tetragonal CdGa2SnP4 in I-4, No. 82; r2SCAN; net magnetic moment 0.00 μB per formula unit
orthorhombic TlFe2Se2 in Cmcm, No. 63; r2SCAN (remark: the magnetic order is undecided); net moment per formula unit 0.00 μB
orthorhombic La(OH)3·H2O in Pmn21, No. 31; r2SCAN+D4; total spin moment 0.00 μB per formula unit
trigonal U4ReOsAl6 in P-3m1, No. 164; PBEsol (remark: doubtful: the cells may differ in a second way, such as a distortion that only some of them made, so their differences needn't come from the stated change; another spin order may be lower); net magnetic moment 8.18 μB per formula unit
orthorhombic NaSrPtAs in Pnma, No. 62; PBE; total spin moment 0.00 μB per formula unit
orthorhombic La2Yb in Immm, No. 71; r2SCAN; magnetic moment 0.00 μB per formula unit
orthorhombic MnCoPdNi in Pmm2, No. 25; RPBE (remark: another spin order may be lower); total spin moment per formula unit 6.20 μB
orthorhombic In2NiFeF7 in Imm2, No. 44; r2SCAN (remark: another spin order may be lower); magnetic moment 2.99 μB per formula unit
trigonal VWN3 in P3m1, No. 156; r2SCAN; M_tot 0.00 μB per formula unit
Mn3CoSi in P213; r2SCAN (remark: the magnetic order is undecided); magnetic moment per formula unit 3.42 μB
tetragonal Na5(CN2)2(N3) in I4/mmm, No. 139; r2SCAN; total magnetic moment per formula unit 0.00 μB
tetragonal UPd2Si2 in I4/mmm, No. 139; r2SCAN; magnetic moment 0.00 μB per formula unit
orthorhombic GeH3I in Cmc21, No. 36; rev-vdW-DF2; total magnetic moment 0.00 μB per formula unit
Ti5Ge2Sb2 in Cmce; r2SCAN; net moment per formula unit 0.00 μB
orthorhombic Co5Si in Amm2, No. 38; AM05 (remark: another spin order may be lower); net moment per formula unit 6.63 μB
BiMg2FeO6 in R3; r2SCAN+U; magnetic moment 0.00 μB/formula unit
orthorhombic BaRu3Sn6 in Cmcm, No. 63; r2SCAN; net moment per formula unit 0.00 μB
β-cobalt aluminide; PBEsol; total magnetic moment per formula unit 0.00 μB
monoclinic Sr2Ca5N10 in C2/m, No. 12; r2SCAN; magnetic moment 0.00 μB/formula unit
monoclinic Sr2Ag3In in Cm, No. 8; PBEsol; total spin moment per formula unit 0.00 μB
tetragonal Co7GeSi6 in P4/mmm, No. 123; r2SCAN (remark: another spin order may be lower); net moment per formula unit 5.58 μB
orthorhombic MnRhNiGa in Pmmm, No. 47; AM05 (remark: another spin order may be lower); net magnetic moment 4.41 μB per formula unit
ScRuP in P-62m; r2SCAN+rVV10; total spin moment 0.00 μB per formula unit
tetragonal MnCo2Al2Ga2 in P4mm, No. 99; LDA (remark: another spin order may be lower); magnetic moment 1.37 μB/formula unit
rhombohedral Li3Lu2Te4 in R-3m, No. 166; r2SCAN; total magnetic moment 0.00 μB/formula unit
3R-AgNiO2 in R-3m; PBE; total magnetic moment 0.00 μB per formula unit
triclinic Lu2Bi2Te2O9Cl2 in P1, No. 1; r2SCAN+U; magnetic moment 0.00 μB per formula unit
orthorhombic Ni2PdO4 in Cmmm, No. 65; r2SCAN+rVV10 (remark: not the ground state); total magnetic moment 4.00 μB/formula unit
cubic Zn4AlP in F-43m, No. 216; LDA; magnetic moment per formula unit 0.00 μB
MnFePd3Co3 in P2/m; LDA (remark: another spin order may be lower); magnetic moment per formula unit 11.90 μB
hexagonal TiPd3 in P63/mmc, No. 194; r2SCAN; net moment per formula unit 0.00 μB
FeCo8Ni3 in P-31m; r2SCAN+rVV10 (remark: another spin order may be lower); net moment per formula unit 19.39 μB